Simulation summary

thallium fluoride (201) on top of silicon(110), fit 2 | r2SCAN+rVV10 | interfacial work of separation 0.594 J/m² | minimum interfacial distance 1.66 angstrom | interface dipole Δ -1.26 eV
Sc6AuAs2Se3 (C2/m) | DFT-r2SCAN | stiffness matrix element C46 -12.5 GPa
Ba4FeRe2O12 (C2/m) | PBE+U | total magnetic moment per atom 0.21 Bohr magnetons per atom
Bi3PS3 (P21/m) | r2SCAN+rVV10 | D_calc 6.75 g/cm^3
ScFe4Al8 (I4/mmm) | DFT-r2SCAN | phonon cut-off frequency ν_max 442 cm^-1 | average phonon frequency 257 cm^-1 | θD (from mean phonon frequency) 494 K | max. phononic bandgap width 0 cm^-1 | ZPVE 47.9 meV atom⁻¹ | cv at 298 K 0.585 J g⁻¹ K⁻¹
α-quartz SiO2 (P3_221), carbon–carbon defect pair (CO–CO) | DFT-HSE06 (remark: C_O–C_O(-4) may not be converged) | binding energy Eb (energy released on pairing) for Fermi level at the conduction band minimum -2.33 eV
Rb2HoBiSe4 (P2/m) | r2SCAN+rVV10 shifted to the HSE06 gap (remark: 4f levels left out) | calculated blueshift of the absorption onset from the bandgap 0.31 eV | photon energy at which the direct absorption coefficient reaches 10 μm⁻¹ 3.19 eV | direct-transition absorption coefficient α(589 nm) 0.00 per μm | photovoltaic efficiency limit of a 0.5 μm film from direct optical transitions 7.9 %
PbAu2SiSe4 (I222) | BLYP | mh* (harmonic average over directions) 0.818 m₀
BiPSe3 (P2_1/m) | SCAN+rVV10 | calculated minimum direct band gap 0.604 eV
CuScCl4 (C2/c) | r2SCAN+rVV10 | electric field gradient Vzz at Cu -8.00 ×10²¹ V/m² | EFG asymmetry parameter η at the Cu site 0.26 | unsigned quadrupole coupling constant (QCC) of Cu 42.6 MHz | frequency of the uppermost Cu NQR line 21.5 MHz | electric field gradient Vzz at Sc 0.41 ×10²¹ V/m² | EFG asymmetry parameter η at the Sc site 0.63
AgSbTe2 (R-3m), electrons | HSE06 + spin-orbit coupling | Seebeck coefficient at 600 K and a carrier concentration of 1e+18 cm⁻³ 27 μV/K | Seebeck coefficient at 600 K and a carrier concentration of 1e+19 cm⁻³ 25 μV/K | Seebeck coefficient at 600 K and a carrier concentration of 1e+20 cm⁻³ 8 μV/K | Seebeck coefficient at 600 K and a carrier concentration of 1e+21 cm⁻³ -55 μV/K
Ni2RhB (Cmcm) | DFT-r2SCAN (remark: metallic, and in good metals electrons carry most of the heat) | B/G 3.10 | speed of sound (longitudinal) 6.16 km/s | shear-wave speed cs 2.92 km/s | average speed of sound 3.29 km/s | Debye temperature (ΘD) 454 K | minimal lattice thermal conductivity (k_min) 1.4 W/mK